Calculated properties

monoclinic Cs₂ZrCl₄Br₂ (C2/m) by hybrid DFT (HSE06) → lowest optical phonon at the zone centre (negative if imaginary) 28.67 cm⁻¹
tetragonal Ba₂Ag (I4/mcm), fixed Ca₂Ag cell by DFT-PBEsol → lowest optical phonon at the zone centre (negative if imaginary) -36.36 cm⁻¹
Al7N2P5 (R3m) by DFT-PBEsol → lowest optical phonon at the zone centre (negative if imaginary) 54.59 cm⁻¹
MgGa2SnN4 (Pmm2) by DFT-PBEsol → lowest optical phonon at the zone centre (negative if imaginary) 127.1 cm⁻¹, mean lattice thermal conductivity at 300 K 47.12 W/(m K), mean lattice thermal conductivity at 300 K with a single isotope of each element 51.20 W/(m K)
Cr3WSb8 (P422), -1.2% biaxial strain in the (110) plane by PET-OMat-S (machine-learned potential) → lowest optical phonon at the zone centre (negative if imaginary) 59.48 cm⁻¹
hexagonal Fe₃Pb (P6₃/mmc) by EAM (force field) → lowest optical phonon at the zone centre (negative if imaginary) 51.28 cm⁻¹
tetragonal AgNi₂Ga (P4/mmm), fixed PdNi₂Ga cell by DFT-PBEsol → lowest optical phonon at the zone centre (negative if imaginary) 103.3 cm⁻¹
trigonal Ni₅Au₃In₄ (P3m1) by PET-OMat-S (machine-learned potential) → lowest optical phonon at the zone centre (negative if imaginary) 20.82 cm⁻¹
tetragonal RbAgH₃ (I4/mmm) by DFT (r2SCAN) → lowest optical phonon at the zone centre (negative if imaginary) 53.09 cm⁻¹
wurtzite InN (P63mc), +2.25% biaxial strain in the (0001) plane, other dimensions held by PET-OMat-S (machine-learned potential) → lowest optical phonon at the zone centre (negative if imaginary) 92.30 cm⁻¹
hexagonal ScAl₃O₆ (P6̄m2) by SevenNet-l3i5 (machine-learned potential) → lowest optical phonon at the zone centre (negative if imaginary) -161.4 cm⁻¹
Pd2InAl (P63/mmc) by DFT-PBEsol → lowest optical phonon at the zone centre (negative if imaginary) 69.93 cm⁻¹, resistivity from phonons at 300 K (in the basal plane) 6.180 μΩ cm, resistivity from phonons at 300 K (along c) 10.87 μΩ cm, electron-phonon coupling constant λ 0.261, electrons' mean free path at 300 K 15.79 nm
rhombohedral SnGe₆C (R3m) by DFT (r2SCAN) → lowest optical phonon at the zone centre (negative if imaginary) 52.59 cm⁻¹
Cu2InGaTe4 (I-4), +2.25% biaxial strain in the (110) plane by MACE-MPA-0 (machine-learned potential) → lowest optical phonon at the zone centre (negative if imaginary) 55.52 cm⁻¹
RuCoPbO6 (P312), at 4 GPa by DFT-PBEsol (remark: doubtful) → lowest optical phonon at the zone centre (negative if imaginary) 65.25 cm⁻¹
monoclinic AuIn (C2/m) by DFT-PBEsol → lowest optical phonon at the zone centre (negative if imaginary) 102.7 cm⁻¹
monoclinic GaSCl (P2₁/m), fixed AlSCl cell by r²SCAN+D3(BJ) → lowest optical phonon at the zone centre (negative if imaginary) 70.35 cm⁻¹
tetragonal MoZnAl₂ (I4̄m2) by hybrid DFT (HSE06) → lowest optical phonon at the zone centre (negative if imaginary) 159.9 cm⁻¹
trigonal Ru₃Al₂Sn (P3̄m1) by hybrid DFT (HSE06) → lowest optical phonon at the zone centre (negative if imaginary) 159.2 cm⁻¹
monoclinic Sn₂PtS₃Se₃ (Cm), +2% (001) biaxial strain, out-of-plane dimension fixed by r²SCAN+rVV10 → lowest optical phonon at the zone centre (negative if imaginary) 54.94 cm⁻¹
Li2PtO3 (C2/m), at 10 GPa by r²SCAN+D3(BJ) → lowest optical phonon at the zone centre (negative if imaginary) 166.7 cm⁻¹, mean electronic relative permittivity 5.100, long-wavelength refractive index (mean over directions) 2.258
Cu2AlBSe4 (I-4), -3% uniaxial strain along [001] by DFT (r2SCAN) → lowest optical phonon at the zone centre (negative if imaginary) 65.28 cm⁻¹
hexagonal Ti₄ZnInN₂ (P6̄m2) by PET-MAD-S 1.6 (machine-learned potential) → lowest optical phonon at the zone centre (negative if imaginary) 78.30 cm⁻¹
tetragonal Mg₂Y₃Sc (P4/mmm), -3% [100] uniaxial strain by PET-OMAD-S (machine-learned potential) → lowest optical phonon at the zone centre (negative if imaginary) 77.97 cm⁻¹